Simulation summary

At the r2SCAN with spin–orbit coupling level, electrons in La2Pt2O7 (space group Fd-3m) (remark: The undoped crystal's own electrons and holes change the coefficient by 10 μV/K or more up to 10¹⁸ per cm³ at 900 K, and the second set's often at heavier doping and lower temperature too. Those values hang on the gap, and on giving electrons and holes the same relaxation time. r2SCAN usually makes a gap too narrow. HSE06 gives these bands a gap of 2.43 eV) shows a Seebeck coefficient α for a doping density of 1e+18/cm³ at 600 K of -650 uV/K, a Seebeck coefficient α for a doping density of 1e+19/cm³ at 600 K of -452 uV/K, a Seebeck coefficient α for a doping density of 1e+20/cm³ at 600 K of -259 uV/K and a Seebeck coefficient α for a doping density of 1e+21/cm³ at 600 K of -96 uV/K. At the r2SCAN meta-GGA level, Ag₂YSi₂ (space group I4/mmm, no. 139) shows a mean atoms-in-molecules (AIM) basin volume for Y of 16.0 Å^3, a mean atoms-in-molecules (AIM) basin volume for Ag of 18.9 Å^3 and a mean atoms-in-molecules (AIM) basin volume for Si of 19.0 Å^3. According to PET-OMat-S (machine-learned potential), the (001) surface of FeCo6Ni5 (space group Immm) (5.2 Å film) has a surface energy γ of 2.5 J/m². At the diffusion Monte Carlo on cohesion (with LDA's fixed nodes) level, BeSr₂O₃ (space group Cmce, no. 64) shows an E_coh (DMC) of 5.491 eV atom⁻¹. At the r2SCAN+U level, a (121)-oriented olivine-type MnLiAsO₄ surface shows a surface energy γ of 0.8 J/m². According to PET-MAD, a (11-21)-oriented FeScGe surface (space group P-62m, no. 189) has an adsorption energy of intact CH₄ from a machine-learned potential, with geometries optimized by the same potential of -0.54 eV. Measurements on V2S3 (monoclinic) at ambient pressure find a density of 4.7 g/cm³. According to r2SCAN meta-GGA, V₂S₃ (space group R-3c, no. 167) (P = 6 GPa) has an a of 5.588 Å, a c-axis length of 16.53 Å, a crystallographic density Dx of 4.415 g/cc, an average nearest-neighbor distance of 2.296 Å, a min. V–1NN distance of 2.296 Å and a longest V–X distance (X = first-shell neighbor) of 2.356 Å. According to r2SCAN+rVV10 with HSE06 band edges, a Rb₂Se (110)/CuInSe₂ (110) stack has a valence band step from CuInSe₂ to Rb₂Se of -0.839 eV and a conduction band step from CuInSe₂ to Rb₂Se of 1.05 eV.